Simulation summary

| formula | symmetry | system | functional | remark | result |
|---|---|---|---|---|---|
| Ba2MgIn2As4 | C2/m | - | r2SCAN+rVV10 | - | elastic modulus c46 7.8 GPa |
| LaAgMo2O8 | I-4 | +3% biaxial strain in the (001) plane, other dimensions held | DFT (r2SCAN) | without LO-TO splitting | ω_max(Γ) 888 1/cm |
| In2CuAu3Sn3 | P3m1 | - | DFT (PBEsol) | doubtful | electronic density of states near the Fermi level (within about 0.2 eV) 0.299 states/eV per atom |
| Li2PbCuF8 | Cmmm | - | r2SCAN+U | - | enthalpy of formation -2.41 eV atom⁻¹ |
| C5H2F2N2O3 | P21/c | - | r2SCAN+rVV10 shifted to the HSE06 gap | - | principal index of refraction at λ = 589 nm with vibration direction 9° from c 1.74; refractive index (589 nm, nearly ⊥ bc plane) 2.13; b-axis refractive index at 589 nm 2.19 |
| Ca2Au4Ga3Al | P-4m2 | - | DFT (r2SCAN) | - | resistivity–mean free path product along the worst axis 39.9 ×10⁻¹⁶ Ω m² |
| Sr3MgIrO6 | R-3c | at 300 K | DFT (r2SCAN) | - | frequency ω at which the normalized cumulative κL of 100 nm grains reaches 50% 79 1/cm; frequency ω at which the normalized cumulative κL of 100 nm grains reaches 90% 261 1/cm |
| TlBiTe2 | R-3m | on the r2SCAN+rVV10 structure | G0W0@HSE06 | - | computed bandgap energy 0.80 eV |
| InSnS2Br | P21/m | - | r2SCAN+rVV10 | - | S 3p orbital occupancy per atom 4.6; occupied S 3p band centre relative to the VBM -2.44 eV; Br 4p orbital occupancy per atom 5.4; occupied Br 4p band centre relative to the VBM -2.22 eV |
| ScNi4Sn6 | I-42m | - | DFT (r2SCAN) | - | Sn 5p orbital occupancy per atom 2.8; mean energy of the filled tin 5p states measured from the Fermi level -3.87 eV |
| CaMgS2 | R-3m | - | GLLB-SC | - | computed minimum vertical band gap 5.905 eV |
| Hg3ZnS4 | P-43m | - | r2SCAN+rVV10 | - | enthalpy of formation -0.38 eV atom⁻¹ |
| ScRh2Sb2 | Pmmn | - | DFT (r2SCAN) | - | CIE 1976 lightness 74; redness (a*) 3; b* 5; chroma C* 6 |
| MnRu5Ga4 | P4/mmm | - | DFT (r2SCAN) | - | bulk modulus B 222 GPa |
| Ag2GeTeS2 | Imm2 | electrons | r2SCAN with spin–orbit coupling | The undoped crystal's own electrons and holes change the coefficient by 10 μV/K or more up to 10¹⁸ per cm³ at 600 K and up to 10¹⁹ at 900 K, and the second set's often at heavier doping and lower temperature too. Those values hang on the gap, and on giving electrons and holes the same relaxation time. r2SCAN usually makes a gap too narrow. HSE06 gives these bands a gap of 0.97 eV | largest ratio of power factor to scattering time at 300 K 11 ×10¹⁰ W/(m K² s); largest ratio of power factor to scattering time at 600 K 30 ×10¹⁰ W/(m K² s); largest ratio of power factor to scattering time at 900 K 47 ×10¹⁰ W/(m K² s) |
| BeZnPo2 | I-42d | - | HSE06+D3 | - | computed bandgap energy 1.65 eV |
| K2C6O4Br2·2H2O | P21/c | - | r2SCAN+rVV10 | - | Br quadrupolar coupling magnitude 552 MHz; highest ν_NQR(Br) 276 MHz |
| Ag3OsI2F6 | C2/m | - | DFT (r2SCAN) | - | enthalpy of formation -1.35 eV atom⁻¹ |
| LaYGa2O6 | P4/mmm | - | DFT (r2SCAN) | - | magnetic moment per atom 0.00 μ_B/atom |
| BaZn2As2 | Fddd | - | r2SCAN+rVV10 | - | principal component of the electric field gradient at the barium site 4.96 ×10²¹ V/m²; barium electric field gradient (EFG) asymmetry parameter 0.53; Ba quadrupolar coupling magnitude 28.3 MHz; highest ν_NQR(Ba) 14.8 MHz; principal component of the electric field gradient at the zinc site -0.86 ×10²¹ V/m²; zinc electric field gradient (EFG) asymmetry parameter 0.12 |
| C26H10F2N4Se2 | P-1 | - | r2SCAN+rVV10 | - | principal component of the electric field gradient at the selenium site -45.4 ×10²¹ V/m²; selenium electric field gradient (EFG) asymmetry parameter 0.75; principal component of the electric field gradient at the fluorine site 27.5 ×10²¹ V/m²; fluorine electric field gradient (EFG) asymmetry parameter 0.20 |
| Ti2C | P-3m1 | - | DFT (PBEsol) | - | basal-plane ρe-ph at 300 K 17.77 μΩ cm; ρc (phonon-limited, 300 K) 38.32 μΩ cm; electron-phonon coupling constant λ 0.243; electron mean free path (EMFP) at 300 K 7.243 nm |
| CoGe4 | P3121 | - | DFT (r2SCAN) | - | Co 3d partial density of states at the Fermi level per eV per Co atom 0.36; Ge 4s partial density of states at the Fermi level per eV per Ge atom 0.050; Ge 4p partial density of states at the Fermi level per eV per Ge atom 0.12 |
| GdVO3 | Pnma | - | r2SCAN+U | - | E_f(V_O) at the surface 5.58 eV |